Computed values

- GaNi$_{6}$Zr$_{2}$ (P$\bar{3}$m1): r2SCAN closest Ni–Ga contact distance 2.36 Å, closest Zr–Ni contact distance 2.68 Å
- InBa$_{6}$Ge$_{2}$ (Immm): r2SCAN shortest Ge–Ge distance 2.60 Å, closest Ba–Ge contact distance 3.28 Å, closest Ba–In contact distance 3.65 Å
- SnAmCrEuO$_{6}$ (F$\bar{4}$3m): r2SCAN+U closest Cr–O contact distance 1.95 Å, closest Sn–O contact distance 2.01 Å, closest Am–O contact distance 2.80 Å, closest Eu–O contact distance 2.80 Å
- RbHg2VBr8 (P-1): r2SCAN+rVV10 closest V–Br contact distance 2.48 Å, closest Hg–Br contact distance 2.56 Å, closest Rb–Br contact distance 3.34 Å
- C$_{13}$H$_{12}$Cl$_{2}$O$_{5}$ (P2$_{1}$): r2SCAN+rVV10 closest H–O contact distance 0.97 Å, closest C–H contact distance 1.08 Å, closest C–O contact distance 1.23 Å, shortest C–C distance 1.34 Å, closest C–Cl contact distance 1.78 Å
- Au$_{2}$PtY (Cmcm): r2SCAN shortest Au–Au distance 2.74 Å, closest Pt–Au contact distance 2.74 Å, closest Y–Pt contact distance 2.90 Å
- C$_{13}$H$_{16}$O$_{3}$ (P2$_{1}$): r2SCAN+rVV10 closest H–O contact distance 0.98 Å, closest C–H contact distance 1.08 Å, closest C–O contact distance 1.22 Å, shortest C–C distance 1.39 Å
- Ni$_{2}$RaF$_{6}$ (P$\bar{3}$1m): r2SCAN+U closest Ni–F contact distance 2.01 Å, closest Ra–F contact distance 2.68 Å
- ZrMnMgS$_{4}$ (Imma): r2SCAN closest Mg–S contact distance 2.42 Å, closest Mn–S contact distance 2.55 Å, closest Zr–S contact distance 2.56 Å
- MgAg14Al (Amm2): r2SCAN closest Ag–Al contact distance 2.84 Å, closest Mg–Ag contact distance 2.85 Å, shortest Ag–Ag distance 2.86 Å
- NdSeO$_{3}$Cl (Pnma): r2SCAN closest Se–O contact distance 1.67 Å, closest Nd–O contact distance 2.39 Å, closest Nd–Cl contact distance 2.80 Å
- Pd$_{2}$Co$_{3}$AgSe$_{8}$ (R3m): r2SCAN closest Co–Se contact distance 2.36 Å, closest Pd–Se contact distance 2.47 Å, closest Ag–Se contact distance 2.50 Å